Computed values

r²SCAN+rVV10 predicts that NP₃Sr₆ in R3̄, #148 (600 K) has a lattice thermal conductivity of 1.3 W m⁻¹ K⁻¹, an isotopically pure κph of 1.3 W m⁻¹ K⁻¹, a lattice thermal conductivity including grain-boundary scattering (100 nm grains) of 1.1 W m⁻¹ K⁻¹, a lattice contribution to the thermal diffusivity of 1.0 mm²/s, a volumetric heat capacity at constant volume of 1.31 MJ/(m³ K) and a mode-heat-capacity-weighted average anharmonic linewidth as a percentage of frequency of 5.3.
PBEsol+DMFT at 600 K with a fixed double counting predicts that LiMnAl2 in Fm-3m (double counting: fixed, bands: pbesol, kelvin: 600) has a magnetic-ion share of the DMFT DOS at the gap edge where that share is smaller (0 if gapless or if a wide band sets the gap) of 0.00 %.
r²SCAN predicts that Ni₂ThZn in R3̄m, #166 has an electric field gradient Vzz at Th of -7.69 ×10²¹ V/m², an asymmetry parameter η of the Th EFG tensor of 0.00, a Th quadrupolar coupling constant CQ (absolute value) of 579 MHz, a highest nuclear quadrupole resonance frequency of thorium of 174 MHz, an electric field gradient Vzz at Ni of 4.80 ×10²¹ V/m² and an asymmetry parameter η of the Ni EFG tensor of 0.00.
r²SCAN gives SrCu3Sb2 in C2/m an imaginary dielectric function ε2 (interband only) at 3 eV of 15 and an imaginary dielectric function ε2 (interband only) at 5 eV of 7.1.
sX-LDA predicts that GaHgS₂ in I4/mcm, #140 has a density of states within about 0.2 eV of the Fermi energy of 0.247 states/eV per atom.
optB88-vdW predicts that Ge₂H₆O₂S in Cmcm, #63 has a directionally averaged hole effective mass (harmonic mean) of 1.436 m0.
r²SCAN predicts that AgAu₄Zn₄ in I4/m, #87 has an electric field gradient Vzz at Ag of -5.19 ×10²¹ V/m², an asymmetry parameter η of the Ag EFG tensor of 0.00, an electric field gradient Vzz at Zn of 3.34 ×10²¹ V/m², an asymmetry parameter η of the Zn EFG tensor of 0.64, a Zn quadrupolar coupling constant CQ (absolute value) of 9.84 MHz and a highest nuclear quadrupole resonance frequency of zinc of 2.76 MHz.
r²SCAN gives Ga₂Rh₃Zn in P4/mmm, #123 a bulk modulus of 208 GPa.
r²SCAN with HSE06 band edges gives V on Ge's site in Bi12GeO20 in I23 (remark: further charges may be stable) a zero-phonon transition energy for hole capture by the q = 0 defect of 3.03 eV, a reorganization energy for hole capture by the q = 0 defect of 0.80 eV, a mean energy of the phonons coupled to hole capture by a centre of charge 0 of 75 meV, a lower limit on the Huang–Rhys factor for hole capture by a center of charge 0 of 10.7, a classical nonradiative hole-trapping barrier (defect charge 0 before capture) of 1.55 eV and a luminescence band maximum for radiative capture of a hole by the defect with charge 0 of 2.23 eV.
MACE-MPA-0+D3(BJ) (machine-learned potential) predicts that Cd₅HgSe₄Te₂ in P3m1, #156 (under uniaxial strain of +3% in the [112̄0] direction) has a lowest optical phonon frequency at Γ (imaginary shown as negative) of 15.77 1/cm.
r²SCAN+SOC gives conduction-band electrons in ordered Mg₀.₁₂₅Zn₀.₈₇₅O in Cm, #8 a Seebeck coefficient at 600 K and a carrier concentration of 1e+18 cm⁻³ of -395 uV/K, a Seebeck coefficient at 600 K and a carrier concentration of 1e+19 cm⁻³ of -206 uV/K and a Seebeck coefficient at 600 K and a carrier concentration of 1e+20 cm⁻³ of -69 uV/K.
r²SCAN gives hexagonal OZr a shortest Zr–O distance of 2.14 Å.